Simulation summary

formula; symmetry; method; result
TiMo₃; R3̄m; DFT-PBEsol; "unit cell volume (hexagonal axes, Z = 3) 183.3 Å³; volume per atom 15.28 Å³"
ordered Ge₁.₅Si₁.₅N₄; P6̄; rev-vdW-DF2; cell volume (14 atoms) 162.3 Å³
YAgGe2S6; C2/c; DFT-r2SCAN; "unit cell volume 924.4 Å³; number of atoms in the cell 40"
Mn₄NBr₅; P1; r²SCAN+U+rVV10; "cell volume 498.6 Å³; number of formula units Z 2"
BiSbSeTe₂; R3m; PET-OMAD-S+D3(BJ) (machine-learned potential); "unit-cell volume (hexagonal axes) 433.5 Å³; number of formula units Z 3"
RbCr₁₁O₁₇; R3m; PBE+U; "conventional cell volume (hexagonal axes) 1134 Å³; number of atoms in the cell 87"
Mg₃Hg₂Se₅; I4̄m2; vdW-DF-cx; "conventional cell volume 551.8 Å³; number of formula units Z 2"
ZnGa₂SiAs₂P₂; Fmm2; SCAN+rVV10; unit cell volume (Z = 4) 657.6 Å³
Sc₃Ru₂ZnC; P4/mmm; DFT-r2SCAN; "volume of the conventional unit cell (7 atoms) 110.9 Å³; volume per atom 15.84 Å³"
Mn₄Ni₃Cu₈Au; P4mm; DFT-r2SCAN; "unit cell volume 195.5 Å³; number of atoms in the cell 16"
LiCdTeI; R3m; PET-OMat-S+D3(BJ) (machine-learned potential); "unit cell volume (hexagonal axes, 12 atoms) 399.2 Å³; volume per atom 33.27 Å³"
ordered Al₀.₇₅Ga₀.₂₅As₀.₂₅Sb₀.₇₅; Pmm2; DFT-r2SCAN; cell volume V (8 atoms) 221.2 Å³